First-principles data

With r2SCAN+U+rVV10, quasi-harmonic to first order, at constant pressure, we obtain for Fe(OH)3 [Cc] a constant-pressure heat capacity Cp at room temperature calculated with r2SCAN+U of 95.9 J/(mol K). As measured, Fe(OH)3 (phase not stated) has a heat capacity of 101.7 J/(mol K) (298 K). Calculations on Mg2Ir5SiB2 [P4/mbm] with a learned potential, quasi-harmonic to first order, at constant pressure, on a structure that the potential relaxed and DFT didn't yield a heat capacity at constant pressure at 300 K by a learned potential of 216 J/(mol K). Calculations on MgPd6PbB [F-43m] with a learned potential, quasi-harmonic to first order, at constant pressure, on a structure that the potential relaxed and DFT didn't yield a heat capacity at constant pressure at 300 K by a learned potential of 210.6 J/(mol K). With DFT (PBEsol), we obtain for CsCl-type CsBr [Pm-3m] (pressurized to 4 GPa) a coefficient of linear expansion at room temperature averaged over the three principal axes of 20.58 ×10⁻⁶ K⁻¹, a Grüneisen parameter at room temperature of 1.726, a heat capacity at constant pressure (300 K) of 50.74 J/(mol K) and an entropy (298.15 K) of 98.58 J/(mol K). In the lab, CsBr (CsCl structure, Pm-3m) at ambient pressure shows a Grüneisen parameter of 1.956 (300 K). In the lab, CsBr (Pm-3m) at ambient pressure shows a heat capacity of 52.9 J/(mol K) (298 K) and a standard entropy of 113 J/(mol K) (298 K). In the lab, CsBr (cubic, Pm-3m) at ambient pressure shows a linear thermal expansion coefficient of 48 10⁻⁶/K (single crystal). With PBEsol, harmonic, we obtain for MgCN2 [R-3m] a PBEsol first phonon gap edge ratio (upper/lower, 1 if gapless) of 1.24, a zero-point vibrational energy calculated with PBEsol of 108.5 meV/atom and a S_vib (298 K, PBEsol) of 58.4 J/(mol K). With r2SCAN, quasi-harmonic to first order, at constant pressure, with the electrons' part, if any, we obtain for LaTaO4 [C2/c] a CP (r²SCAN, T = 300 K) of 118.2 J/(mol K). Calculations on Cu3Au-type Pt3Sn (pressurized to 12 GPa) with PET-OMAD-S (machine-learned potential) yield a lowest zone-center optical phonon frequency (negative if imaginary) of 111.0 cm⁻¹, a coefficient of linear expansion at room temperature averaged over the three principal axes of 10.15 ×10⁻⁶ K⁻¹, a Grüneisen parameter at room temperature of 3.208, a heat capacity at constant pressure (300 K) of 99.20 J/(mol K) and an entropy (298.15 K) of 157.92 J/(mol K). Calculations on face-centered cubic Hf with DFT (PBEsol) yield a coefficient of linear expansion at room temperature averaged over the three principal axes of 7.638 ×10⁻⁶ K⁻¹, a Grüneisen parameter at room temperature of 1.257, a heat capacity at constant pressure (300 K) of 25.77 J/(mol K) and an entropy (298.15 K) of 48.19 J/(mol K). When Hf (P63/mmc) is measured, the Grüneisen parameter is 0.98. When Hf (hcp, P63/mmc) is measured, the linear thermal expansion coefficient is 5.9 10⁻⁶/K (273 to 1273 K). When Hf (hexagonal, P63/mmc) is measured, the standard entropy is 10.41 cal/(mol K) (298 K). When Hf (α hexagonal) is measured, the heat capacity is 25.7 J/(mol K). Calculations on RbTi3O5N [C2/m] with a learned potential, harmonic, at constant volume, on a structure that the potential relaxed and DFT didn't yield a harmonic heat capacity at 298 K by a learned potential of 185 J/(mol K). With PET-OMAD-S (machine-learned potential), we obtain for Pt [Fm-3m] (pressurized to 2.5 GPa) a coefficient of linear expansion at room temperature averaged over the three principal axes of 9.153 ×10⁻⁶ K⁻¹, a Grüneisen parameter at room temperature of 2.837, a heat capacity at constant pressure (300 K) of 24.70 J/(mol K) and an entropy (298.15 K) of 39.87 J/(mol K). In experiments on Pt (Fm-3m) at ambient pressure, the heat capacity is 25.4 J/(mol K) (300 K). In experiments on Pt (fcc, Fm-3m) at ambient pressure, the linear thermal expansion coefficient is 9 10⁻⁶/K (293 K), the Grüneisen parameter is 2.56 and the standard entropy is 41.63 J/(mol K) (298 K). With PBEsol, with the coupling to phonons, we obtain for fcc Pb (mu star: 0.09) a Sommerfeld coefficient of 2.42 mJ/(mol K²). When it is measured, the Sommerfeld coefficient is 3.13 mJ/(mol K²) (normal state, 99.99% pure, adiabatic vacuum calorimetry). Calculations on MoMnP [P-62m] with PBEsol, quasi-harmonic to first order, at constant pressure, with the electrons' part, if any yield a heat capacity at constant pressure at 300 K by PBEsol of 68.1 J/(mol K).